Formula; Symmetry; Case; Method; Remark; Formation energy [eV/atom]; measured
ZnAg2SiSe2Te2; C2, monoclinic; -; r2SCAN; -; -0.31; -
Mg4Cu2S5O; C2/m; -; HSE06; doubtful: it includes the strain energy of another functional's geometry; -0.97; -
RuVHf2; P4/mmm, tetragonal; -; HSE06; "not the ground state; doubtful: it includes the strain energy of another functional's geometry"; -0.61; -
Ni(O2)F; C2221; -; r2SCAN+U; -; -0.99; -
YLi4SbO6; C2, monoclinic; -; r2SCAN; -; -2.37; -
CdPt2Ru; P4/mmm, tetragonal; -; LAK; -; -0.12; -
Ga3Mg4La; P4/mmm, tetragonal; -; r2SCAN; -; -0.39; -
W4Ta3; I4/mmm, tetragonal; -; r2SCAN; -; -0.10; -
Fe2CdO4 spinel ferrite; -; -; rev-vdW-DF2; -; -1.27; formation enthalpy -1065 kJ/mol (298 K)
Sc2Pt2Pd2ZnCd; P-4m2; 2 + 2 superlattice; MACE-MPA-0 (machine-learned potential); -; -0.86; -
PbTl4TeBr8; I-4, tetragonal; -; r2SCAN+rVV10; -; -0.83; -
Ti4AlN3 MAX phase; -; -; r2SCAN; -; -1.64; -